Computed values

When Mn2CsSbBr2 (space group P222, orthorhombic) is calculated with r2SCAN+rVV10, the enthalpy of formation is -1.02 eV atom⁻¹.
We ran r2SCAN+rVV10 on Ta4AlTe8 (space group F-43m, cubic) and found that its enthalpy of formation is -0.43 eV atom⁻¹.
We ran PBEsol on Ru5Zr2Si3 (space group R-3m, rhombohedral) and found that its enthalpy of formation is -0.74 eV atom⁻¹.
We ran SevenNet-0 (machine-learned potential) on YCuBC (space group P4/nmm) and found that its enthalpy of formation is -0.43 eV atom⁻¹.
We ran SCAN on TaW3C2N2 (space group Cm) (remark: doubtful: it includes the strain energy of another functional's geometry) and found that its enthalpy of formation is -0.48 eV atom⁻¹.
When Ni3Co3Ru (space group R3m, rhombohedral) is calculated with r2SCAN, the enthalpy of formation is 0.10 eV atom⁻¹.
We ran r2SCAN on NiPtZr2Ge2 (space group P-4m2, tetragonal) and found that its enthalpy of formation is -0.97 eV atom⁻¹.
We ran PBEsol on ScYN2 (space group C2, monoclinic) and found that its enthalpy of formation is -1.91 eV atom⁻¹.